Calculated properties

| Crystal | Space group | Functional | Mean Bader charge (Ba) [e] | Mean Bader charge (P) [e] | Mean Bader charge (O) [e] | Mean Bader charge (N) [e] |
|---|---|---|---|---|---|---|
| Ba2PO3N | Pnma, #62 | r²SCAN | 1.58 | 3.71 | -1.59 | -2.12 |